Calculated properties

r²SCAN gives tetragonal Co1 Na5 O2 Te1 (P4/mmm) a basal-plane hole effective mass of 24 m₀.
r²SCAN predicts that tetragonal Co1 Cu4 Pt5 (P4/mmm) has a G-modulus of 73.8 GPa, an E-modulus of 199 GPa, a Poisson's coefficient ν of 0.35, a volumetric mass density of 15.9 g/cm³, a bulk modulus (K) of 213 GPa and an A^U of 0.89.
PBEsol predicts that In4Sb3Se (Pmm2) (remark: without LO-TO splitting) has a highest optical phonon frequency at Γ of 149 cm^-1.
r²SCAN gives Nb5Pt (Cmmm) an incompressibility of 199 GPa.
r²SCAN gives the monoclinic Cu2 Ge1 Hg1 S1 Se3(110) surface (Cm) (top layer Hg, then Se and Cu) a vacuum work function of 4.83 eV.
r2SCAN+rVV10 predicts that a V$_{\mathrm{Ba}}^{×}$ center in monoclinic barium diselenide (BaSe$_{2}$) (C2/c) (under barium-rich conditions) has a formation energy of 6.74 eV.
r2SCAN+rVV10 predicts that rhombohedral P1 Te2 V2 (R-3m) has a vanadium electric field gradient (V$_{zz}$) of 2.72 ×10²¹ V/m², an EFG asymmetry parameter η at the V site of 0.59, a V quadrupolar coupling magnitude of 3.43 MHz, a highest ν$_{NQR}$(V) of 0.707 MHz, a phosphorus electric field gradient (V$_{zz}$) of 1.41 ×10²¹ V/m² and an EFG asymmetry parameter η at the P site of 0.57.
r²SCAN predicts that monoclinic Au3 Sn8 Sr3 (C2/m) has an electronic density of states at the Fermi level N(E$_{F}$) of 0.33 per eV per atom.